Computed values

With r2SCAN meta-GGA, we obtain for PtIrB [P2_1/m] an average interband contribution to Im(ε) in the 800–2500 nm range of 47.
Calculations on κ-Mo4Zr9S with r2SCAN meta-GGA yield an average interband contribution to Im(ε) in the 800–2500 nm range of 50.
Calculations on Mo6SbS8 [R-3] with r2SCAN meta-GGA yield an average interband contribution to Im(ε) in the 800–2500 nm range of 21.
Calculations on Ni2W [Immm] with r2SCAN meta-GGA yield an average interband contribution to Im(ε) in the 800–2500 nm range of 32.